First-principles data

| Formula | Symmetry | System | Functional | Result |
|---|---|---|---|---|
| K₅CuSb₂ | No. 166 | CB electrons | r2SCAN + SOC | highest power factor over relaxation time (with a coefficient of at least 100 microvolt per K, 300 K) 2.1 ×10¹⁰ W/(m K² s) |
| barium aluminum oxide | No. 40 | hole transport | r2SCAN + SOC | highest power factor over relaxation time (600 K) 21 ×10¹⁰ W/(m K² s); highest power factor over relaxation time (900 K) 26 ×10¹⁰ W/(m K² s) |
| LuAuSi | No. 187 | hole transport | HSE06 + SOC | highest power factor over relaxation time (300 K) 0.0052 ×10¹⁰ W/(m K² s); highest power factor over relaxation time (600 K) 0.26 ×10¹⁰ W/(m K² s); highest power factor over relaxation time (900 K) 1.6 ×10¹⁰ W/(m K² s) |
| NaMgAs | No. 129 | CB electrons | r2SCAN + SOC | highest power factor over relaxation time (300 K) 7.1 ×10¹⁰ W/(m K² s); highest power factor over relaxation time (600 K) 24 ×10¹⁰ W/(m K² s); highest power factor over relaxation time (900 K) 47 ×10¹⁰ W/(m K² s) |
| CuSbS3 | R-3 | electrons | HSE06 + SOC | highest power factor over relaxation time (300 K) 5.1 ×10¹⁰ W/(m K² s); highest power factor over relaxation time (600 K) 13 ×10¹⁰ W/(m K² s); highest power factor over relaxation time (900 K) 21 ×10¹⁰ W/(m K² s) |
| lanthanum pyrosilicate | No. 12 | CB electrons | HSE06 + SOC | highest power factor over relaxation time (300 K) 6.2 ×10¹⁰ W/(m K² s); highest power factor over relaxation time (600 K) 20 ×10¹⁰ W/(m K² s); highest power factor over relaxation time (900 K) 37 ×10¹⁰ W/(m K² s) |
| AgPSe₃F₆ | No. 12 | CB electrons | r2SCAN + SOC | highest power factor over relaxation time (300 K) 5.7 ×10¹⁰ W/(m K² s); highest power factor over relaxation time (600 K) 7.3 ×10¹⁰ W/(m K² s); highest power factor over relaxation time (900 K) 8.3 ×10¹⁰ W/(m K² s) |
| rubidium metaarsenite | No. 57 | CB electrons | HSE06 + SOC | highest power factor over relaxation time (300 K) 20 ×10¹⁰ W/(m K² s); highest power factor over relaxation time (600 K) 34 ×10¹⁰ W/(m K² s); highest power factor over relaxation time (900 K) 42 ×10¹⁰ W/(m K² s) |